First-principles data

[DFT (LDA)] BaSrAgZn (R3m, rhombohedral): unit cell volume (hexagonal axes) = 404.9 Å³, number of formula units Z = 3
[rev-vdW-DF2] Sn2TiTe6 (C2/m): unit cell volume = 545.1 Å³, number of atoms in the cell = 18, volume per atom = 30.29 Å³
[r²SCAN+rVV10] Cs4Na2Y2(O2)F10 (Immm, orthorhombic): unit cell volume = 744.0 Å³, number of atoms in the cell = 40
[HSEsol] Li2TaNbRh2In2 (P-4m2, tetragonal): unit cell volume (16 atoms) = 242.2 Å³
[DFT-r2SCAN] CdHgSe2 (Cm, monoclinic): unit cell volume = 700.8 Å³, number of formula units Z = 6, volume per atom = 29.20 Å³
[DFT-r2SCAN] LiCuO (Cmme, orthorhombic): unit cell volume (12 atoms) = 121.4 Å³
[DFT-r2SCAN] Mg5HgGa3Al (P4mm, tetragonal): unit cell volume = 190.2 Å³, number of atoms in the cell = 10
[r²SCAN0] SiO2 (Ia-3d, cubic): unit cell volume = 2448 Å³, number of formula units Z = 48, volume per atom = 17.00 Å³
[r²SCAN+rVV10] ZnIn6Sb2 (P-62m): unit cell volume = 234.4 Å³, number of formula units Z = 1, volume per atom = 26.04 Å³
[r²SCAN-L] B2 TiRu: unit cell volume (Z = 1) = 29.13 Å³
[PET-OMat-S (machine-learned potential)] Li2PbGeS4 (P-421m): unit cell volume = 363.0 Å³, number of formula units Z = 2, volume per atom = 22.69 Å³
[r²SCAN+rVV10] La3AsTe3 (R3c): unit cell volume (hexagonal axes) = 1298 Å³, number of atoms in the cell = 42, volume per atom = 30.90 Å³
[DFT-r2SCAN] ZrSiO4 (I41/amd): unit cell volume (Z = 4) = 262.7 Å³
[DFT-r2SCAN] Nb3Cu2Pb2 (P4/mmm, tetragonal): unit cell volume = 144.0 Å³, number of atoms in the cell = 7
[DFT-r2SCAN] Ti4MoAl3 (Cm, monoclinic): unit cell volume (Z = 2) = 257.8 Å³
[DFT-HSE06] CaPb3Cu4As4F4 (I4mm, tetragonal): unit cell volume (32 atoms) = 575.0 Å³
[DFT-PBE] Ti2WC2Si (P63mc): unit cell volume (Z = 2) = 143.7 Å³, volume per atom = 11.97 Å³
[PET-OMat-S (machine-learned potential)] Zr2VSb (P4/mmm, tetragonal): unit cell volume = 81.07 Å³, number of formula units Z = 1, volume per atom = 20.27 Å³
[DFT-r2SCAN] chalcopyrite CuAlSe2: unit cell volume (16 atoms) = 345.8 Å³, volume per atom = 21.61 Å³
[r²SCAN+U] LiMg2MnO4 (C2/c, monoclinic): unit cell volume (32 atoms) = 289.9 Å³
[DFT (LDA)] Ti3MoRu3Co (P4mm, tetragonal) (remark: doubtful): unit cell volume = 107.8 Å³, number of formula units Z = 1
[DFT-r2SCAN] Y4O (C2/c, monoclinic): unit cell volume = 582.6 Å³, number of atoms in the cell = 20, volume per atom = 29.13 Å³
[PET-OMat-S (machine-learned potential)] MgHgZnTe3 (P2, monoclinic): unit cell volume (6 atoms) = 179.4 Å³, volume per atom = 29.90 Å³
[DFT-r2SCAN] Zr7Co2Rh2 (Imm2): unit cell volume = 418.4 Å³, number of atoms in the cell = 22, volume per atom = 19.02 Å³